We ran HSE on intermetallic Ta₂MoFe [P4/mmm] (remark: other calculations of this phase find no net moment) and found that its net magnetic moment is 1.15 μB per formula unit.

We ran optB88-vdW on FeCo4Ni [P3m1] (remark: another spin order may be lower) and found that its net magnetic moment is 9.39 μB per formula unit.

When intermetallic Ni₂In₃ [P-3m1] is calculated with r²SCAN, the net magnetic moment is 0.00 μB per formula unit.

We ran MS-B86bl on intermetallic ErHf₂Ga₄ [I4/mmm] (remark: another spin order may be lower) and found that its net magnetic moment is 2.88 μB per formula unit.

When D019 Fe3Ga [P63/mmc] is calculated with GGA-PBEsol, the net magnetic moment is 6.39 μB per formula unit.

We ran GGA-PBE on Na2MnB2O5 [Aea2] and found that its net magnetic moment is 0.00 μB per formula unit.

We ran SOGGA on intermetallic Fe₆Co₃Ni [Amm2] (remark: another spin order may be lower) and found that its net magnetic moment is 20.75 μB per formula unit.

When V2MoO6 [P42/mnm] is calculated with LDA+U, the net magnetic moment is 2.35 μB per formula unit.

When L10 FePt [P4/mmm] is calculated with WC, the net magnetic moment is 3.21 μB per formula unit.

We ran r²SCAN on Nb2TiVSe8 [C2/m] (remark: another spin order may be lower) and found that its net magnetic moment is 2.68 μB per formula unit.

We ran r²SCAN on strontium manganese oxide (Sr₂Mn₂O₅) [Pbam] (remark: other calculations of this phase find no net moment) and found that its net magnetic moment is 8.00 μB per formula unit.

We ran r²SCAN on magnesium scandium sulfide (MgSc₂S₄) [C2/m] and found that its net magnetic moment is 0.00 μB per formula unit.

When europium osmium iridium silicide (EuOsIrSi₂) [I-4m2] is calculated with r²SCAN, the net magnetic moment is 6.82 μB per formula unit.

When Cs2LiFeCl6 [Fm-3m] is calculated with optPBE-vdW (remark: not the ground state), the net magnetic moment is 5.0 μB per formula unit.

When LiPtAg [F-43m] is calculated with r²SCAN, the net magnetic moment is 0.00 μB per formula unit.

We ran MS2 on ZnCdNi4O8 [I-4m2] (remark: another spin order may be lower) and found that its net magnetic moment is 4.00 μB per formula unit.

We ran r²SCAN+rVV10 on lithium copper tantalum telluride (LiCu₂TaTe₄) [P-42m] and found that its net magnetic moment is 0.00 μB per formula unit.

When AgBS₂ [I-42d] is calculated with r²SCAN, the net magnetic moment is 0.00 μB per formula unit.

When yttrium platinum silicide (Y₄Pt₃Si) [Pmm2] is calculated with r²SCAN, the net magnetic moment is 0.00 μB per formula unit.

When intermetallic CeCu₂Pb₂ [I4/mmm] is calculated with DFT-LDA (remark: another spin order may be lower), the net magnetic moment is 0.85 μB per formula unit.

We ran r²SCAN+U on FeZrO4 [P4/mmm] and found that its net magnetic moment is 0.00 μB per formula unit.

When intermetallic CoAg [P-6m2] is calculated with r²SCAN (remark: another spin order may be lower), the net magnetic moment is 1.77 μB per formula unit.

When intermetallic ZrGa₂ [Imma] is calculated with GGA-PBEsol, the net magnetic moment is 0.00 μB per formula unit.

When copper telluride (Cu₁₅Te₈) [P3m1] is calculated with GGA-PBEsol, the net magnetic moment is 0.00 μB per formula unit.

When C14H24CoN2O15As4 [C2/c] is calculated with PBEsol+SOC (remark: another spin order may be lower), the net magnetic moment is 2.99 μB per formula unit.

We ran r²SCAN on V6FeGa [Pm-3] and found that its net magnetic moment is 0.69 μB per formula unit.

When intermetallic FeAlPb [I4mm] is calculated with r²SCAN+SOC (remark: another spin order may be lower), the net magnetic moment is 2.45 μB per formula unit.

When CdCoMnSe4 [Imma] is calculated with r²SCAN, the net magnetic moment is 4.00 μB per formula unit.

We ran r²SCANh on thallium manganese tin sulfide (Tl₂MnSnS₄) [I-42m] and found that its net magnetic moment is 0.00 μB per formula unit.

We ran GGA-PBE on Fe2HfSi2 [Pbcm] and found that its net magnetic moment is 0.00 μB per formula unit.

When Li5AlH2F6 [P4332] is calculated with PBE0, the net magnetic moment is 0.00 μB per formula unit.

When cerium nitride (CeN) [Fm-3m] is calculated with GGA-PBE, the net magnetic moment is 0.37 μB per formula unit.